Computed values

Ge5Sn [I-4m2]
functional: DFT-PBE
volume: 25.9 Å³ per atom

Ta6NbGe [I212121]
functional: DFT-r2SCAN
density: 14.73 g/cm³
cohesive energy: 7.42 eV/atom
states at Fermi level: 0.87 per eV per atom

Ba4GeTe2 [I-42d], start: r²SCAN
functional: GW (G₀W₀@r2SCAN)
calculated band gap: 1.19 eV

Cu2MnO4 [Imma]
functional: r2SCAN+U
largest atomic moment: 2.85 μB
magnetisation: 0.17 T
size of the spin polarisation at Fermi level: 100 %
lead of parallel spins over the best other order: -98 meV per magnetic atom

TaGe [P63/mmc]
functional: DFT-PBEsol
formation energy: 0.39 eV per atom

SrRhSi [Pnma]
functional: DFT-r2SCAN
width of the hyperbolic range of photon energy: 0.00 eV
chroma C*: 10
lightness L*: 74
redness a*: -1
yellowness b*: 10
least plasma energy over polarisations: 2.59 eV

hexagonal monocalcium aluminate
functional: DFT-r2SCAN
net magnetic moment: 0.00 μB per atom

TaW [Pm-3m]
functional: DFT-r2SCAN
density: 18.03 g/cm³
energy above competing phases: 9 meV/atom
cohesive energy: 8.06 eV/atom
states at Fermi level: 0.78 per eV per atom